Calculated properties

## orthorhombic In4SeS in Amm2, no. 38
r2SCAN results
unit cell volume: 309.9 Å³
number of formula units Z: 2

## hexagonal KPb2C2O6F in P63/mmc, no. 194
r2SCAN+rVV10 results
unit cell volume (24 atoms): 331.1 Å³

## cubic VZn7 in Fm-3m, no. 225
r2SCAN results
unit cell volume (Z = 4): 454.1 Å³
volume per atom: 14.19 Å³

## Hf2Nb2C3 in R-3m
r2SCAN results
cell volume (hexagonal axes, Z = 3): 276.8 Å³

## monoclinic BaCaV2O7 in P21/c, no. 14
r2SCAN+U results
unit cell volume (44 atoms): 715.0 Å³

## trigonal ScIn2Ga3N6 in P31m, no. 157
MACE-MPA-0 (machine-learned potential) results
unit cell volume: 162.7 Å³
number of atoms in the cell: 12

## Li2Mn4N3 in P21/c
r2SCAN results
unit cell volume: 194.4 Å³
number of atoms in the cell: 18

## triclinic LiCuFe2S4 in P-1, no. 2
r2SCAN results
unit cell volume (16 atoms): 304.2 Å³